Computed values

| crystal | space group | theory | remark | result |
|---|---|---|---|---|
| Ta₈V | No. 139 | DFT-LDA | - | volume of the conventional unit cell (Z = 2) 303.0 Å³; volume per atom 16.83 Å³ |
| MgLaNaTeO₆ | No. 7 | DFT (r2SCAN) | - | volume of the conventional unit cell 240.6 Å³; number of formula units Z 2 |
| In₂Te | No. 164 | r²SCAN+D3(BJ) | - | volume of the conventional unit cell (Z = 1) 91.75 Å³ |
| InMnAg₂O₄ | No. 12 | MACE-MPA-0 (machine-learned potential) | - | volume of the conventional unit cell 229.8 Å³; number of atoms in the cell 16 |
| ErYAgCd | F-43m | PET-OMat-S (machine-learned potential) | - | volume of the conventional unit cell 398.1 Å³; number of formula units Z 4 |
| BiSbSeTe2 | C2/m | PBE+D3(BJ) | - | volume of the conventional unit cell 615.1 Å³; number of atoms in the cell 20; volume per atom 30.75 Å³ |
| TaTiSi₄ | No. 22 | r²SCAN+SOC | - | volume of the conventional unit cell (24 atoms) 340.4 Å³; volume per atom 14.18 Å³ |
| Zr₂SrBaO₆ | No. 121 | rigid-ion Morse (force field) | - | volume of the conventional unit cell (20 atoms) 290.4 Å³; volume per atom 14.52 Å³ |
| YSc2Zr2Si3 | Cmcm | DFT (r2SCAN) | - | volume of the conventional unit cell 645.4 Å³; number of formula units Z 4 |
| CaGe2P2 | R-3m | r²SCAN+rVV10 | - | volume of the conventional unit cell (hexagonal axes) 306.2 Å³; number of atoms in the cell 15 |
| CdMgSeS | No. 8 | PET-OMAD-S (machine-learned potential) | - | volume of the conventional unit cell 405.3 Å³; number of atoms in the cell 16; volume per atom 25.33 Å³ |
| V₂CSn MAX phase | No. 194 | HISS | - | volume of the conventional unit cell 104.8 Å³; number of formula units Z 2 |
| RuWV₄ | No. 65 | r²SCAN+SOC | - | volume of the conventional unit cell 163.0 Å³; number of formula units Z 2; volume per atom 13.58 Å³ |
| ZrHf₅C₂N₄ | No. 164 | DFT (PBEsol) | - | volume of the conventional unit cell 140.7 Å³; number of atoms in the cell 12 |
| Al₄RuNiCo₂ | No. 25 | DFT (r2SCAN) | - | volume of the conventional unit cell (Z = 1) 95.66 Å³ |
| Co₄MgScB₄ | No. 65 | DFT (r2SCAN) | - | volume of the conventional unit cell 197.2 Å³; number of atoms in the cell 20; volume per atom 9.860 Å³ |
| BeNaAs | No. 194 | PBEsol+D3(BJ) | - | volume of the conventional unit cell 105.1 Å³; number of formula units Z 2 |
| HfSiCSn | P3m1 | MACE-MPA-0 (machine-learned potential) | - | volume of the conventional unit cell (12 atoms) 219.9 Å³ |
| Zn₄PtFeMn₂ | No. 47 | DFT (r2SCAN) | - | volume of the conventional unit cell (8 atoms) 110.3 Å³; volume per atom 13.79 Å³ |
| Zn₂Hg₃SeTe₄ | No. 160 | hybrid DFT (HSE06) | - | volume of the conventional unit cell (hexagonal axes, 30 atoms) 947.6 Å³; volume per atom 31.59 Å³ |
| WMo₃Se₈ | No. 44 | MACE-MPA-0+D3(BJ) (machine-learned potential) | - | volume of the conventional unit cell 491.8 Å³; number of formula units Z 2 |
| Mn₂GeSe₄ | No. 65 | MACE-MPA-0 (machine-learned potential) | not the ground state | volume of the conventional unit cell (14 atoms) 301.5 Å³; volume per atom 21.53 Å³ |
| Pt₃CaP₂F₂ | No. 12 | DFT (r2SCAN) | - | volume of the conventional unit cell (160 atoms) 2475 Å³ |
| TaV2InC2 | P63/mmc | DFT (r2SCAN) | - | volume of the conventional unit cell 152.5 Å³; number of atoms in the cell 12; volume per atom 12.71 Å³ |